Calculated properties

Q: What does HSE06 with spin–orbit coupling give for YInS2 [R3m]?
A: The intrinsic a-axis thermopower at 900 K is 63 μV K⁻¹ and the intrinsic S_cc(900 K) is 728 μV K⁻¹.

Q: What does r²SCAN-L give for Au2SnCuIn2 [P-4m2]?
A: The formation energy per atom is -0.05 eV per atom.

Task: estimate the r²SCAN result for Na3Sc2NpS6 [C2/m].
Answer: Sc 3d electron count per atom (filled states) 1.6, Np 6d electron count per atom (filled states) 2.0, Np 5f electron count per atom (filled states) 4.2, band center ε_5f − E_VBM of occupied Np states -0.40 eV, S 3p electron count per atom (filled states) 4.9 and band center ε_3p − E_VBM of occupied S states -3.25 eV

Q: What does r²SCAN give for NbRu6Ga5 [Cmmm]?
A: The formation energy per atom is -0.44 eV per atom.